Calculated properties

## BaAu2SiSe4 (I222)
r2SCAN+rVV10 results
high-frequency edge of the phonon DOS: 427 cm-1
highest LO phonon frequency at Γ: 421 cm-1
⟨ω_ph⟩: 146 cm-1
Debye temperature from the mean lattice vibrational frequency: 280 K
width of the largest phonon bandgap: 154 cm-1
E_ZPE: 27.1 meV atom⁻¹

## intermetallic Ru₃CuAl₄ (Pmmm)
r2SCAN results
small-sphere absorption in water over the 400–700 nm range: 19 μm²/μm³
small-sphere absorption in water over the 700–1350 nm range: 7.1 μm²/μm³

## intermetallic RhPtCu (P3m1)
r2SCAN results
net magnetization: 0.17 μ_B/atom

## PtC10N2H8Cl2F2 (P-1)
r2SCAN+rVV10 results
modulus of rigidity: 6.0 GPa
elastic modulus: 15.7 GPa
Poisson ratio (ν): 0.32
mass per unit volume: 2.68 g/cm3
bulk modulus B: 12.9 GPa
universal elastic anisotropy (A_U): 2.1